Calculated properties

When indium substituting for silver (In_{Ag}) in Ba3Pd7Ag2 (C2/m, #12) (substitution level 1/6) is calculated with DFT-PBEsol, the DOS near E_F (about ±0.4 eV) is 0.341 states/eV per atom.

We ran r²SCAN+rVV10 on Sc6Pd7Al16 (Fm-3m) and found that its interfacial adhesion work W_adh with Al(111) at the r²SCAN+rVV10 level is 2.32 J m-2.